At the SevenNet-l3i5 (machine-learned potential) level, BaIrSnO6 (P312) shows a unit-cell volume of 146.5 Å³ and a number of formula units Z of 1.
According to r2SCANh, ErPt2 (Fd-3m) has a unit cell volume of 435.4 Å³ and a number of atoms in the cell of 24.
At the DFT (r2SCAN) level, ZnCa4O5 (C2/m, #12) shows a volume of the unit cell of 258.4 Å³, a number of atoms in the cell of 20 and a volume per atom of 12.92 Å³.
At the DFT (r2SCAN) level, Zn6TiSc5 (Cmmm, #65) shows a unit cell volume of 431.3 Å³ and a number of atoms in the cell of 24.